Calculated properties

ClHY (space group R-3m)
functional: r²SCAN+rVV10
total spin moment per formula unit: 0.00 μB

Ag2HfTi (space group P4mm)
functional: r²SCAN
total spin moment per formula unit: 0.00 μB

Cu2Co3Ni3 (space group P4mm)
functional: GGA-PBE
remark: another spin order may be lower
total spin moment per formula unit: 6.83 μB

MnNbP2 (space group P-3m1)
functional: GGA-PBE
remark: another spin order may be lower
total spin moment per formula unit: 1.97 μB

MnBr2 (manganese(II) bromide) (space group P-3m1)
functional: rVV10
remark: in its own antiferromagnetic order
total spin moment per formula unit: 0.00 μB

Cu2GaGe (space group R-3m)
functional: r²SCAN
total spin moment per formula unit: 0.00 μB

C2CeO6Tl (space group C2/c)
functional: r²SCAN+U
total spin moment per formula unit: 1.0 μB

CaCl4Eu4F6 (space group I4/mmm)
functional: r²SCAN
remark: the magnetic order is undecided
total spin moment per formula unit: 28.00 μB

In3Ir2Sc3 (space group P-62m)
functional: r²SCAN+rVV10
total spin moment per formula unit: 0.00 μB

AcLa3O14Ti4 (space group R-3m)
functional: r²SCAN+U
total spin moment per formula unit: 0.00 μB

Br4MnNaRb (space group P2_1/m)
functional: r²SCAN+U+rVV10
total spin moment per formula unit: 0.00 μB

Ca2FeO6Ta (space group P4/mmm)
functional: LAK
remark: doubtful; another spin order may be lower
total spin moment per formula unit: 4.85 μB